DFT results

At the r2SCAN+U+rVV10 and HSE06 level, Co2(TeO3)Cl2 in P2_1/m shows an electronic dielectric constant of 3.99, an ε_ionic of 5.81, an index of refraction of 2.00, a birefringence δ of 0.182, a normal-incidence reflectivity from ε∞ of 0.111 and an electronic polarizability αe of 15.7 Å³ per formula unit.
At the HSE06, corrected for spin-orbit coupling level, beta-Ti3Au in Pm-3n shows a ΔHf of -0.4 eV/atom.
According to r2SCAN+rVV10, Rb3Ac2NpSe6 in C2/m has a modulus of the Np atomic spin moment with SO coupling of 3.64 μ_B and a net spin magnetic moment including spin–orbit interaction of 3.88 μB per formula unit.
According to r²SCAN, interstitial K diffusion in orthorhombic disilicon dinitride oxide (charge state +1) has a migration barrier along [0 0 1] of 0.91 eV.
At the PBEsol level, CaNi2SiAs in I4mm shows a resistivity ρ at 300 K of 25 micro-ohm cm.
According to r2SCAN+rVV10 with HSE06 band edges, Zn_Mg in MgZnSe2 in Pmn2_1 (under the most favorable growth conditions for the defect) has a defect formation energy E^f for a mid-gap Fermi level of -0.02 eV.
According to r²SCAN, MgZr2C in P6_3/mmc has a width of the energy range where the principal components of Re ε differ in sign of 0.00 eV and an average imaginary part of the interband relative permittivity (800–2500 nm) of 22.
At the r2SCAN+rVV10 level, C24H20Mn3N10O10 in P-1 shows a ΔHf of -0.4 eV/atom.
According to r²SCAN, Ca2GeSi2 in C2/m has a wavelength of the reflectance dip of 570 nm and a reflectance at the local minimum of the reflection spectrum of 39 %.
According to r²SCAN, NbNi2Ir in Pmmn has an optical absorption per unit volume of a small spherical particle in water between 400 and 700 nm of 7.9 μm²/μm³ and an optical absorption per unit volume of a small spherical particle in water between 700 and 1350 nm of 2.8 μm²/μm³.
According to r²SCAN, BaGe7N10 in Pc has an electron band mass of 0.30 mₑ.
According to the study of a defect (r2SCAN+rVV10, against HSE06's band edges), Ni_i in Ag2HgSiSe4 in I-42m has a ΔEf of the defect at midgap under optimal growth conditions for its formation of 1.31 eV and an interstitial E_f at EF = Eg/2 (elemental chemical potential) of 0.88 eV.